First-principles data

At the DFT-r2SCAN level, the rubidium lanthanum thallium bromide RbLaTl2Br6 (R3) shows a static dielectric constant of 8.4.
At the r2SCAN+U and HSE06 level, Ba2Ni(OH)6 (P21/c) shows a static dielectric constant of 12.1.
According to DFT-r2SCAN, CdZnS2 (P3m1) has a static dielectric constant of 8.9.
At the r2SCAN and r2SCAN+rVV10 level, Ba4Au2AsP (P2/m) shows a static dielectric constant of 16.9.